Compound & Functional & Remark & Calculated bandgap without tail states [eV] \\
\hline
amorphous As34Ge23Se23.6S19.4 & r2SCAN+D3 & a learned potential made the glass & 1.488 \\